Computed values

* MnGa2TeS3 (space group P1): HSE06 calculated band gap Eg 2.93 eV
* ZnMg3O4 (space group P4/mmm, no. 123), missing O atom, Wyckoff position 1d (0.5, 0.5, 0.5), growth conditions most favorable for the defect: r²SCAN with HSE06 band edges formation energy in the +2 charge state with the Fermi level at the valence band maximum -2.60 eV, formation energy in the +1 charge state with the Fermi level at the valence band maximum -0.45 eV, formation energy in the 0 charge state with the Fermi level at the valence band maximum 2.00 eV, formation energy in the -1 charge state with the Fermi level at the valence band maximum 6.78 eV, formation energy in the -2 charge state with the Fermi level at the valence band maximum 11.72 eV
* Co2Sc (space group P63/mmc, no. 194): r²SCAN occupation n_3d per Sc atom 2.0, EF-referenced center of mass of the occupied Sc 3d partial DOS -2.25 eV, occupation n_3d per Co atom 7.8, EF-referenced center of mass of the occupied Co 3d partial DOS -2.65 eV
* magnesium metagermanate (space group P-31c, no. 163): r²SCAN modulus of rigidity (G) 91 GPa, E-modulus 232 GPa
* Rh2Ga13 (space group P-1): r²SCAN ρλ along the worst axis 45.6 ×10⁻¹⁶ Ω m²
* ReZnF6 (space group R-3, no. 148): r²SCAN elastic stiffness constant C11 51.7 GPa, elastic stiffness constant C12 -1.5 GPa, elastic stiffness constant C13 29.5 GPa, elastic stiffness constant C33 80.6 GPa, elastic stiffness constant C44 41.4 GPa, elastic stiffness constant C14 -19.1 GPa
* Tl2PdBr3Cl (space group Amm2): r²SCAN+rVV10 volume per atom 32.3 Å³/atom
* β-gallium sesquiselenide, -2% uniaxial strain parallel to [001]: HSEsol calculated band gap Eg 2.00 eV [measured: unstrained Ga2Se3 (β, Cc): band gap 1.98 eV (300 K, electrical)]
* BeHg2Te3 (space group Cmc21, no. 36), Te on the Hg site: r²SCAN+rVV10 with HSE06 band edges (remark: further charges may be stable) emission linewidth at 300 K for hole capture by the -2 charge state 0.29 eV
* AuCu (space group I41/amd, no. 141): HSE06 calculated band gap Eg 0.00 eV
* C16H16O5 (space group P21, no. 4): r²SCAN+rVV10 m* of holes at 2° from the c-axis 8.0 m_e, hole mass 2° off the bc-plane normal 16 m_e, hole effective mass along the b axis 20 m_e
* NbHfLaO6 (space group P-31c, no. 163): PBEsol formation enthalpy -3.26 eV per atom
* RuNi3Y2P4 (space group P-4m2, no. 115): r²SCAN occupation n_3p per P atom 3.7, EF-referenced center of mass of the occupied P 3p partial DOS -5.07 eV
* Al3P2Sb (space group Imm2), (010) surface, 12.1 Å film: PBEsol calculated lowest direct bandgap 0.763 eV
* K3As (space group P63/mmc), electrons: HSE06+SOC maximum power factor per unit relaxation time (PF/τ) at 300 K 1.6 ×10¹⁰ W/(m K² s), maximum power factor per unit relaxation time (PF/τ) at 600 K 4.3 ×10¹⁰ W/(m K² s), maximum power factor per unit relaxation time (PF/τ) at 900 K 8.0 ×10¹⁰ W/(m K² s)
* BiLa2H3 (space group C2/m, no. 12): HSE06 calculated Eg^dir 1.09 eV, calculated energy gap including spin-orbit interaction 0.60 eV, calculated smallest direct gap including spin–orbit coupling (SOC) 0.78 eV